Computed values

dehydroxylated pyrophyllite (Al₂Si₄O₁₁) (No. 2), B incorporated on the Si sublattice / the study of a defect in DD-RSH-CAM (with r²SCAN+rVV10's lattice and size correction) / defect's donor level by DD-RSH-CAM, below the conduction-band bottom 8.20 eV / defect's acceptor level by DD-RSH-CAM, above the valence-band top 3.34 eV / defect's deepest level by DD-RSH-CAM, from the nearer band edge 3.34 eV